Simulation summary

compound & symmetry & system & functional & remark & result \\
\hline
rankinite (Ca₃Si₂O₇) & - & free carriers (electrons) & HSE06 + spin-orbit coupling & - & 600 K Seebeck coefficient when doped to 1e+18 carriers per cubic centimeter -499 uV/K; 600 K Seebeck coefficient when doped to 1e+19 carriers per cubic centimeter -303 uV/K; 600 K Seebeck coefficient when doped to 1e+20 carriers per cubic centimeter -128 uV/K \\
monoclinic MgCdSe₂ (magnesium cadmium selenide) & Cm, monoclinic & mobile holes (h⁺) & HSE06 + spin-orbit coupling & - & 600 K Seebeck coefficient when doped to 1e+18 carriers per cubic centimeter 642 uV/K; 600 K Seebeck coefficient when doped to 1e+19 carriers per cubic centimeter 444 uV/K; 600 K Seebeck coefficient when doped to 1e+20 carriers per cubic centimeter 254 uV/K; 600 K Seebeck coefficient when doped to 1e+21 carriers per cubic centimeter 97 uV/K \\
zavaritskite (BiOF) & P4/nmm & holes & r2SCAN + spin-orbit coupling & - & 600 K Seebeck coefficient when doped to 1e+18 carriers per cubic centimeter 759 uV/K; 600 K Seebeck coefficient when doped to 1e+19 carriers per cubic centimeter 561 uV/K; 600 K Seebeck coefficient when doped to 1e+20 carriers per cubic centimeter 363 uV/K; 600 K Seebeck coefficient when doped to 1e+21 carriers per cubic centimeter 173 uV/K \\
CuP3O8 & C2/m & holes & HSE06 + spin-orbit coupling & The holes are so heavy that they may hop rather than move in bands, which the calculation assumes & 600 K Seebeck coefficient when doped to 1e+18 carriers per cubic centimeter 819 uV/K; 600 K Seebeck coefficient when doped to 1e+19 carriers per cubic centimeter 621 uV/K; 600 K Seebeck coefficient when doped to 1e+20 carriers per cubic centimeter 422 uV/K; 600 K Seebeck coefficient when doped to 1e+21 carriers per cubic centimeter 219 uV/K \\
perovskite KZnF3 & Pm-3m & holes & HSE06 + spin-orbit coupling & - & 600 K Seebeck coefficient when doped to 1e+18 carriers per cubic centimeter 774 uV/K; 600 K Seebeck coefficient when doped to 1e+19 carriers per cubic centimeter 575 uV/K; 600 K Seebeck coefficient when doped to 1e+20 carriers per cubic centimeter 377 uV/K; 600 K Seebeck coefficient when doped to 1e+21 carriers per cubic centimeter 178 uV/K \\
orthorhombic PbZrO₃ (lead zirconium oxide) & Pnma, orthorhombic & mobile holes (h⁺) & r2SCAN + spin-orbit coupling & - & 600 K Seebeck coefficient when doped to 1e+18 carriers per cubic centimeter 690 uV/K; 600 K Seebeck coefficient when doped to 1e+19 carriers per cubic centimeter 492 uV/K; 600 K Seebeck coefficient when doped to 1e+20 carriers per cubic centimeter 297 uV/K; 600 K Seebeck coefficient when doped to 1e+21 carriers per cubic centimeter 123 uV/K \\
tetragonal CuGa₂AsS₂ & I4̄m2, tetragonal & mobile holes (h⁺) & HSE06 + spin-orbit coupling & - & 600 K Seebeck coefficient when doped to 1e+18 carriers per cubic centimeter 631 uV/K; 600 K Seebeck coefficient when doped to 1e+19 carriers per cubic centimeter 434 uV/K; 600 K Seebeck coefficient when doped to 1e+20 carriers per cubic centimeter 249 uV/K; 600 K Seebeck coefficient when doped to 1e+21 carriers per cubic centimeter 100 uV/K \\
monoclinic Cu₂GeO₃ & Cc, monoclinic & free carriers (electrons) & HSE06 + spin-orbit coupling & - & 600 K Seebeck coefficient when doped to 1e+18 carriers per cubic centimeter -508 uV/K; 600 K Seebeck coefficient when doped to 1e+19 carriers per cubic centimeter -312 uV/K; 600 K Seebeck coefficient when doped to 1e+20 carriers per cubic centimeter -135 uV/K \\
tetragonal AgPdAuF₆ (silver palladium gold fluoride) & P4₂nm, tetragonal & mobile holes (h⁺) & r2SCAN + spin-orbit coupling & The undoped crystal's own electrons and holes change the coefficient by 10 μV/K or more up to 10¹⁸ per cm³ at 300 K, up to 10²⁰ at 600 K and up to 10²¹ at 900 K, and the second set's often at heavier doping and lower temperature too. Those values, of which some even have their sign reversed, hang on the gap, and on giving electrons and holes the same relaxation time. r2SCAN usually makes a gap too narrow. HSE06 gives these bands a gap of 1.04 eV; The holes are so heavy that they may hop rather than move in bands, which the calculation assumes & 600 K Seebeck coefficient when doped to 1e+18 carriers per cubic centimeter -341 uV/K; 600 K Seebeck coefficient when doped to 1e+19 carriers per cubic centimeter -222 uV/K; 600 K Seebeck coefficient when doped to 1e+20 carriers per cubic centimeter 358 uV/K; 600 K Seebeck coefficient when doped to 1e+21 carriers per cubic centimeter 230 uV/K \\
double perovskite Sr₂ZnWO₆ & P2₁/c, monoclinic & mobile holes (h⁺) & HSE06 + spin-orbit coupling & - & 600 K Seebeck coefficient when doped to 1e+18 carriers per cubic centimeter 783 uV/K; 600 K Seebeck coefficient when doped to 1e+19 carriers per cubic centimeter 585 uV/K; 600 K Seebeck coefficient when doped to 1e+20 carriers per cubic centimeter 389 uV/K; 600 K Seebeck coefficient when doped to 1e+21 carriers per cubic centimeter 203 uV/K \\
rhombohedral LiErS₂ (lithium erbium sulfide) & R3̄m, rhombohedral & free carriers (electrons) & DFT-HSE06 & - & 600 K Seebeck coefficient when doped to 1e+18 carriers per cubic centimeter -599 uV/K; 600 K Seebeck coefficient when doped to 1e+19 carriers per cubic centimeter -402 uV/K; 600 K Seebeck coefficient when doped to 1e+20 carriers per cubic centimeter -211 uV/K; 600 K Seebeck coefficient when doped to 1e+21 carriers per cubic centimeter -69 uV/K \\
LaBiF6 & Amm2 & electrons & r2SCAN + spin-orbit coupling & - & 600 K Seebeck coefficient when doped to 1e+18 carriers per cubic centimeter -682 uV/K; 600 K Seebeck coefficient when doped to 1e+19 carriers per cubic centimeter -484 uV/K; 600 K Seebeck coefficient when doped to 1e+20 carriers per cubic centimeter -288 uV/K; 600 K Seebeck coefficient when doped to 1e+21 carriers per cubic centimeter -116 uV/K \\